We ran r2SCAN on GdYF<sub>6</sub> (P-6) and found that its energy separation between the spin-up and spin-down valence band maxima is 0.21 eV and its width of the fully spin-polarized energy window above the CBM is 2.14 eV.
We ran r2SCAN on Cs<sub>2</sub>RbGdF<sub>6</sub> (P2<sub>1</sub>/c) and found that its energy separation between the spin-up and spin-down valence band maxima is 0.85 eV and its width of the fully spin-polarized energy window above the CBM is 0.04 eV.
When AlPuF6 (Fm-3m) is calculated with r2SCAN+U, the energy separation between the spin-up and spin-down valence band maxima is 4.00 eV and the width of the fully spin-polarized energy window above the CBM is 1.56 eV.
When MgPuF6 (C2/m) is calculated with r2SCAN+U, the energy separation between the spin-up and spin-down valence band maxima is 1.85 eV and the width of the fully spin-polarized energy window above the CBM is 0.98 eV.